{"compound": "a-TaYO₄/Si", "method": "r2SCAN with hybrid band edges", "remark": "a learned potential made the glass; this method failed its lab check", "conduction-edge offset (TaYO₄ minus Si) [eV]": 1.166, "valence-edge offset (barrier for holes from Si into TaYO₄) [eV]": 3.645}